Q: What does DFT-PBE give for Ti5As3 (P63/mcm)?
A: The ρ_calc is 6.02 g/cm^3, the decomposition energy ΔE_d (compound minus competing phases) is 26 meV/atom, the cohesive energy (E_coh) is 5.28 eV/atom and the DOS at E_F is 1.32 per eV per atom.

Q: What does DFT (r2SCAN) give for Zr4As3 (I-43d, cubic)?
A: The ρ_calc is 7.20 g/cm^3, the cohesive energy (E_coh) is 5.66 eV/atom and the DOS at E_F is 0.62 per eV per atom.

Task: estimate the r2SCAN+rVV10 result for Tl3SbTeSe2 (Cm, monoclinic).
Answer: ρ_calc 7.63 g/cm^3, decomposition energy ΔE_d (compound minus competing phases) 32 meV/atom and cohesive energy (E_coh) 2.88 eV/atom

Task: estimate the DFT (r2SCAN) result for PbPdF4 (P42/mmc, tetragonal).
Answer: ρ_calc 6.03 g/cm^3, decomposition energy ΔE_d (compound minus competing phases) 80 meV/atom and cohesive energy (E_coh) 3.65 eV/atom
In experiments on PbPdF4 (KBrF4 type, I4/mcm), the density is 6.92 g/cm³ (X-ray).

Task: estimate the r2SCAN+rVV10 result for LuSI (Pmmn, orthorhombic).
Answer: ρ_calc 5.75 g/cm^3, decomposition energy ΔE_d (compound minus competing phases) -18 meV/atom and cohesive energy (E_coh) 5.04 eV/atom
In the lab, LuSI (hexagonal) shows a density of 5.7 g/cm³ (X-ray density).

Task: estimate the DFT (r2SCAN) result for FeClF2 (P42/mnm).
Answer: ρ_calc 3.56 g/cm^3, decomposition energy ΔE_d (compound minus competing phases) 36 meV/atom and cohesive energy (E_coh) 4.01 eV/atom

Q: What does DFT (r2SCAN) give for Zr4Mn5Co7Ir4 (I-4)?
A: The ρ_calc is 10.34 g/cm^3, the cohesive energy (E_coh) is 5.43 eV/atom and the DOS at E_F is 0.28 per eV per atom.

Q: What does r2SCAN+rVV10 give for Cs3AuO (R3c)?
A: The ρ_calc is 5.64 g/cm^3, the decomposition energy ΔE_d (compound minus competing phases) is 75 meV/atom and the cohesive energy (E_coh) is 2.59 eV/atom.

Task: estimate the DFT (r2SCAN) result for KZnAlN2 (P3m1, trigonal).
Answer: ρ_calc 3.92 g/cm^3, decomposition energy ΔE_d (compound minus competing phases) 135 meV/atom and cohesive energy (E_coh) 3.70 eV/atom

Task: estimate the r2SCAN+rVV10 result for PbSb2Te4 (R-3m, rhombohedral).
Answer: ρ_calc 6.87 g/cm^3, decomposition energy ΔE_d (compound minus competing phases) 7 meV/atom and cohesive energy (E_coh) 2.90 eV/atom

Q: What does r2SCAN+U+rVV10 give for CoMoI5 (Ama2, orthorhombic)?
A: The ρ_calc is 4.76 g/cm^3.

Q: What does r2SCAN+D4 give for BOF (Pmc21, orthorhombic)?
A: The ρ_calc is 2.42 g/cm^3.

Task: estimate the r2SCAN+U result for Be6Al2O9 (Cm).
Answer: ρ_calc 3.03 g/cm^3

Task: estimate the DFT (r2SCAN) result for LiBi (P-6m2).
Answer: ρ_calc 7.37 g/cm^3, cohesive energy (E_coh) 2.27 eV/atom and DOS at E_F 0.328 per eV per atom
Experiment gives LiBi (tetragonal, P4/mmm) a density of 7.43 g/cm³ (X-ray).

Q: What does r2SCAN+U give for Rb2MgCrF6 (P4/mmm, tetragonal)?
A: The ρ_calc is 4.22 g/cm^3 and the decomposition energy ΔE_d (compound minus competing phases) is 36 meV/atom.

Q: What does r2SCAN+rVV10 give for ScHf3N5 (Cm, monoclinic)?
A: The ρ_calc is 9.45 g/cm^3, the decomposition energy ΔE_d (compound minus competing phases) is 52 meV/atom and the cohesive energy (E_coh) is 7.36 eV/atom.